Computed values

With DFT-r2SCAN, we obtain for CdAuCa in Pnma, No. 62 a unit cell volume of 282.2 Å³ and a number of formula units Z of 4.
With DFT-PBEsol, we obtain for K2PF5 in I4mm a unit cell volume of 263.4 Å³, a number of atoms in the cell of 16 and a volume per atom of 16.46 Å³.
Calculations on Ni2AgGa2 in P-3m1 with DFT-PBEsol yield a cell volume V (Z = 1) of 71.66 Å³.
Calculations on Ta2PdTe6 in C2/m with r²SCAN+rVV10 yield a cell volume V of 495.4 Å³, a number of formula units Z of 2 and a volume per atom of 27.52 Å³.
Calculations on RbI2Br in Pnma, No. 62 with r²SCAN+rVV10 yield a unit cell volume (16 atoms) of 626.1 Å³.
With r²SCANh, we obtain for monoclinic Mo2FeBi3O12 a cell volume of 990.0 Å³ and a number of atoms in the cell of 72.
With BEEF-vdW, we obtain for PdSrSb in P63/mmc, No. 194 a unit cell volume of 170.6 Å³ and a number of atoms in the cell of 6.
Calculations on Au5In in P4/mmm with DFT-r2SCAN yield a cell volume V of 110.6 Å³ and a number of atoms in the cell of 6.